Calculated properties

crystal & symmetry & method & remark & result \\
\hline
InGaS$_3$ & R3m & r2SCAN+rVV10 & - & unit cell volume (hexagonal axes) 308.7 Å³; number of formula units Z 3 \\
α-zirconium monosilicide & Pnma & r2SCAN & - & volume of the unit cell 141.3 Å³; number of atoms in the cell 8; volume per atom 17.66 Å³ \\
Pt$_2$AgGa$_2$ & P4/mbm & PBEsol & - & cell volume 154.9 Å³; number of atoms in the cell 10; volume per atom 15.49 Å³ \\
TiAlO3 & #161 & LDA & - & volume of the conventional unit cell (hexagonal axes, 30 atoms) 276.0 Å³ \\
CsTlBa$_2$Br$_6$ & R3 & PET-OMat-S (machine-learned potential) & - & cell volume (hexagonal axes, 30 atoms) 1414 Å³ \\
Rh4NiPtZn6 & I4/mmm & PBEsol & - & conventional cell volume (Z = 2) 313.5 Å³ \\
LaPt & P6$_3$/mmc & PET-OMat-S (machine-learned potential) & - & unit-cell volume (4 atoms) 108.0 Å³; volume per atom 27.00 Å³ \\
Mg$_2$SSe & Pmn2$_1$ & PET-OMat-S (machine-learned potential) & - & unit cell volume 199.7 Å³; number of formula units Z 2 \\
niobium monoarsenide (NbAs) & I4$_1$md & SOGGA11 & - & volume of the conventional unit cell (8 atoms) 142.1 Å³; volume per atom 17.76 Å³ \\
TbPdGa & Pnma & r2SCAN & - & volume of the conventional unit cell (12 atoms) 235.1 Å³; volume per atom 19.59 Å³ \\
15R-zinc monosulfide & - & Stillinger-Weber (force field) & - & volume of the conventional unit cell (hexagonal axes, 30 atoms) 592.5 Å³ \\
In$_2$Ga$_3$AlAs$_6$ & P3m1 & PBEsol & - & unit-cell volume (12 atoms) 294.6 Å³ \\
YNbCo & R$\bar{3}$m & r2SCAN & - & volume of the conventional unit cell (hexagonal axes) 398.3 Å³; number of atoms in the cell 18; volume per atom 22.13 Å³ \\
NbMn$_6$Ge$_6$ & P6/mmm & r2SCAN & - & cell volume V (Z = 1) 180.8 Å³ \\
4H-Ge & P63/mmc & GFN1-xTB (tight binding) & - & cell volume V (8 atoms) 195.0 Å³ \\
MnIn & Pm$\bar{3}$m & HSE06 & not the ground state & conventional cell volume (Z = 1) 41.54 Å³ \\
Sn$_2$PtS$_3$Se$_3$ & Cm & rVV10 & - & cell volume 426.1 Å³; number of formula units Z 2; volume per atom 23.67 Å³ \\
barium molybdate(VI) (BaMoO$_4$) & I4$_1$/amd & LDA & - & conventional cell volume 432.3 Å³; number of atoms in the cell 24 \\
MgCdSe2 & P-3m1 & r2SCAN+SOC & - & volume of the unit cell 263.3 Å³; number of atoms in the cell 12 \\
TaW$_2$ & Cmcm & r2SCAN & - & volume of the unit cell (Z = 4) 197.9 Å³ \\
Ni$_2$AgIn & P$\bar{3}$m1 & PBEsol & - & unit cell volume 193.0 Å³; number of atoms in the cell 12; volume per atom 16.08 Å³ \\
AcLaTl$_2$SeS$_3$ & Pm & HSE06 & - & unit-cell volume 250.5 Å³; number of formula units Z 1; volume per atom 31.32 Å³ \\
Cu2ZnSiSe4 & Pmn21 & r2SCAN & - & unit-cell volume 338.1 Å³; number of atoms in the cell 16 \\
TiC$_2$O$_6$ & C222 & SevenNet-l3i5 (machine-learned potential) & - & conventional cell volume (Z = 2) 205.5 Å³; volume per atom 11.42 Å³ \\